{"compound": "Ca2MgAg3Sn4", "space_group": "P-4m2", "method": "r2SCAN", "principal EFG component Vzz at the Ca site [×10²¹ V/m²]": 1.41, "asymmetry parameter of the electric field gradient at Ca": 0.15, "magnitude of e²qQ/h at the Ca site [MHz]": 1.39, "highest pure quadrupole resonance frequency of calcium [MHz]": 0.297, "principal EFG component Vzz at the Mg site [×10²¹ V/m²]": -0.62, "asymmetry parameter of the electric field gradient at Mg": 0.00}
{"compound": "NiPt3", "space_group": "I4/mmm", "method": "r2SCAN", "principal EFG component Vzz at the Ni site [×10²¹ V/m²]": -1.62, "asymmetry parameter of the electric field gradient at Ni": 0.00, "magnitude of e²qQ/h at the Ni site [MHz]": 6.34, "highest pure quadrupole resonance frequency of nickel [MHz]": 3.17}
{"compound": "RbAc(SO₄)₂", "space_group": "P1̄, no. 2", "method": "r2SCAN", "principal EFG component Vzz at the Rb site [×10²¹ V/m²]": 3.79, "asymmetry parameter of the electric field gradient at Rb": 0.33, "magnitude of e²qQ/h at the Rb site [MHz]": 12.2, "highest pure quadrupole resonance frequency of rubidium [MHz]": 6.23, "principal EFG component Vzz at the Ac site [×10²¹ V/m²]": -13.9, "asymmetry parameter of the electric field gradient at Ac": 0.76}
{"compound": "Li₂Mn₂Cl₇", "space_group": "C2/m, no. 12", "method": "r²SCAN+U+rVV10", "principal EFG component Vzz at the Li site [×10²¹ V/m²]": 0.107, "asymmetry parameter of the electric field gradient at Li": 0.91, "magnitude of e²qQ/h at the Li site [MHz]": 0.104, "highest pure quadrupole resonance frequency of lithium [MHz]": 0.059, "principal EFG component Vzz at the Mn site [×10²¹ V/m²]": -3.35, "asymmetry parameter of the electric field gradient at Mn": 0.83}
{"compound": "YSc₂Te₄", "space_group": "C2/m, no. 12", "method": "r²SCAN+rVV10", "principal EFG component Vzz at the Y site [×10²¹ V/m²]": -4.57, "asymmetry parameter of the electric field gradient at Y": 0.12, "principal EFG component Vzz at the Sc site [×10²¹ V/m²]": -1.42, "asymmetry parameter of the electric field gradient at Sc": 0.03, "magnitude of e²qQ/h at the Sc site [MHz]": 7.54, "highest pure quadrupole resonance frequency of scandium [MHz]": 1.62}
{"compound": "Ag₅PTe₂Se₄", "space_group": "Amm2, no. 38", "method": "r²SCAN+rVV10", "principal EFG component Vzz at the P site [×10²¹ V/m²]": 0.67, "asymmetry parameter of the electric field gradient at P": 0.74, "principal EFG component Vzz at the Te site [×10²¹ V/m²]": 47.3, "asymmetry parameter of the electric field gradient at Te": 0.31}
{"compound": "MgAgGa", "space_group": "P6̄m2, no. 187", "method": "r2SCAN", "principal EFG component Vzz at the Ga site [×10²¹ V/m²]": 8.35, "asymmetry parameter of the electric field gradient at Ga": 0.00, "magnitude of e²qQ/h at the Ga site [MHz]": 34.5, "highest pure quadrupole resonance frequency of gallium [MHz]": 17.3}
{"compound": "C₁₇H₁₁N₂O₄Re", "space_group": "P1̄, no. 2", "method": "r²SCAN+rVV10", "principal EFG component Vzz at the Re site [×10²¹ V/m²]": -6.15, "asymmetry parameter of the electric field gradient at Re": 0.57, "magnitude of e²qQ/h at the Re site [MHz]": 288, "highest pure quadrupole resonance frequency of rhenium [MHz]": 81.9}